DFT results

When C12H14I2N2 (P21/c) is calculated with r2SCAN+rVV10 shifted to the HSE06 gap, the refractive index at 589 nm in a direction 27° from the a axis is 2.17, the refractive index for 589 nm light polarised parallel to the b-axis is 2.47 and the principal refractive index at 589 nm (axis inclined 33° to c) is 3.07.
We ran r2SCAN+U shifted to the HSE06 gap on orthorhombic HoMnO3 and found that its n (E ∥ a, λ = 589 nm) is 2.38, its refractive index for 589 nm light polarised parallel to the b-axis is 2.26 and its refractive index for 589 nm light polarised parallel to the c-axis is 2.48.
We ran r2SCAN+U+rVV10 shifted to the HSE06 gap on monoclinic MnRe2O8 (C2/m, No. 12) and found that its principal refractive index at 589 nm (axis inclined 27° to c) is 2.08, its refractive index for 589 nm light polarised parallel to the b-axis is 2.12 and its refractive index at 589 nm in a direction 29° from the a axis is 2.15.
When orthorhombic Li2PdO2 (Immm, No. 71) is calculated with r2SCAN shifted to the HSE06 gap, the n (E ∥ a, λ = 589 nm) is 2.30, the refractive index for 589 nm light polarised parallel to the b-axis is 2.03 and the refractive index for 589 nm light polarised parallel to the c-axis is 2.26.
We ran r2SCAN+rVV10 shifted to the HSE06 gap on monoclinic DyBiBr6 (C2, No. 5) and found that its refractive index along c* at a wavelength of 589 nm is 2.12, its n (E ∥ a, λ = 589 nm) is 2.18 and its refractive index for 589 nm light polarised parallel to the b-axis is 2.19.
When monoclinic Pb2MgO2Cl2 (C2/m, No. 12) is calculated with r2SCAN+rVV10 shifted to the HSE06 gap, the refractive index n for 589 nm light polarised almost normal to the a–b plane is 2.11, the refractive index at 589 nm in a direction 7° from the a axis is 2.15 and the refractive index for 589 nm light polarised parallel to the b-axis is 2.17.
We ran r2SCAN shifted to the HSE06 gap on TlCoZrS3 (P21/m) and found that its refractive index at 589 nm in a direction 24° from the a axis is 3.03, its refractive index for 589 nm light polarised parallel to the b-axis is 3.45 and its principal refractive index at 589 nm (axis inclined 46° to c) is 3.52.
When Cs2ZrTe3O12 (R-3m) is calculated with r2SCAN shifted to the HSE06 gap, the refractive index for 589 nm light polarised normal to the c axis is 1.89 and the refractive index for 589 nm light polarised parallel to the c-axis is 1.94.
We ran r2SCAN+U shifted to the HSE06 gap on triclinic BeCr2PaO6 (P1, No. 1) and found that its principal refractive index at 589 nm (axis inclined 10° to c) is 2.22, its refractive index at 589 nm in a direction 47° from the b axis is 2.27 and its refractive index at 589 nm in a direction 20° from the a axis is 2.36.
When HPOF2 (Pbca) is calculated with r2SCAN+rVV10 shifted to the HSE06 gap, the n (E ∥ a, λ = 589 nm) is 1.47, the refractive index for 589 nm light polarised parallel to the b-axis is 1.46 and the refractive index for 589 nm light polarised parallel to the c-axis is 1.45.
When monoclinic CsNbV2O8 (P21/m, No. 11) is calculated with r2SCAN shifted to the HSE06 gap, the refractive index at 589 nm in a direction 42° from the a axis is 2.05, the refractive index for 589 nm light polarised parallel to the b-axis is 2.08 and the principal refractive index at 589 nm (axis inclined 26° to c) is 2.11.
When rhombohedral RbInI4 (R3c, No. 161) is calculated with r2SCAN shifted to the HSE06 gap + spin-orbit coupling, the refractive index for 589 nm light polarised normal to the c axis is 2.06 and the refractive index for 589 nm light polarised parallel to the c-axis is 2.04.
When monoclinic C21H16N2O (Cc, No. 9) is calculated with r2SCAN+rVV10 shifted to the HSE06 gap, the refractive index along c* at a wavelength of 589 nm is 1.89, the refractive index for 589 nm light polarised parallel to the b-axis is 2.20 and the n (E ∥ a, λ = 589 nm) is 2.53.
We ran r2SCAN shifted to the HSE06 gap on orthorhombic RbNaMo3O10 (Pnma, No. 62) and found that its n (E ∥ a, λ = 589 nm) is 2.10, its refractive index for 589 nm light polarised parallel to the b-axis is 2.07 and its refractive index for 589 nm light polarised parallel to the c-axis is 2.07.
When tetragonal Mg2SnSiN4 (I-42m, No. 121) is calculated with r2SCAN shifted to the HSE06 gap, the refractive index for 589 nm light polarised normal to the c axis is 2.26 and the refractive index for 589 nm light polarised parallel to the c-axis is 2.15.
When Ho(SeO3)Cl (Pnma) is calculated with r2SCAN shifted to the HSE06 gap, the n (E ∥ a, λ = 589 nm) is 1.77, the refractive index for 589 nm light polarised parallel to the b-axis is 1.81 and the refractive index for 589 nm light polarised parallel to the c-axis is 1.87.
We ran r2SCAN shifted to the HSE06 gap on orthorhombic Li2ScO2F (Pmmn, No. 59) and found that its n (E ∥ a, λ = 589 nm) is 1.81, its refractive index for 589 nm light polarised parallel to the b-axis is 1.77 and its refractive index for 589 nm light polarised parallel to the c-axis is 1.76.
When orthorhombic RbH2I (Pmmn, No. 59) is calculated with r2SCAN+rVV10 shifted to the HSE06 gap, the n (E ∥ a, λ = 589 nm) is 1.69, the refractive index for 589 nm light polarised parallel to the b-axis is 1.75 and the refractive index for 589 nm light polarised parallel to the c-axis is 1.71.
When monoclinic CuN4H12I4 (C2/m, No. 12) is calculated with r2SCAN+rVV10 shifted to the HSE06 gap, the refractive index at 589 nm in a direction 23° from the a axis is 1.83, the refractive index for 589 nm light polarised parallel to the b-axis is 1.87 and the principal refractive index at 589 nm (axis inclined 45° to c) is 3.79.
When monoclinic Ag3TcBr7 (Cm, No. 8) is calculated with r2SCAN+rVV10 shifted to the HSE06 gap, the principal refractive index at 589 nm (axis inclined 33° to c) is 2.78, the refractive index at 589 nm in a direction 46° from the a axis is 3.05 and the refractive index for 589 nm light polarised parallel to the b-axis is 3.28.
We ran r2SCAN+rVV10 shifted to the HSE06 gap on monoclinic K3CeAc2S6 (C2/m, No. 12) and found that its refractive index along c* at a wavelength of 589 nm is 1.94, its refractive index for 589 nm light polarised parallel to the b-axis is 2.03 and its n (E ∥ a, λ = 589 nm) is 2.03.
When orthorhombic P2S3 (Pmn21, No. 31) is calculated with r2SCAN+rVV10 shifted to the HSE06 gap, the n (E ∥ a, λ = 589 nm) is 2.71, the refractive index for 589 nm light polarised parallel to the b-axis is 2.31 and the refractive index for 589 nm light polarised parallel to the c-axis is 2.55.
We ran r2SCAN shifted to the HSE06 gap on CsRu(SO4)2 (C2/m) and found that its refractive index at 589 nm in a direction 20° from the a axis is 1.71, its principal refractive index at 589 nm (axis inclined 13° to c) is 1.76 and its refractive index for 589 nm light polarised parallel to the b-axis is 1.87.
We ran r2SCAN+rVV10 shifted to the HSE06 gap on triclinic C16H20O2 (P-1, No. 2) and found that its refractive index at 589 nm in a direction 19° from the b axis is 1.56, its principal refractive index at 589 nm (axis inclined 21° to c) is 1.93 and its refractive index at 589 nm in a direction 39° from the a axis is 1.99.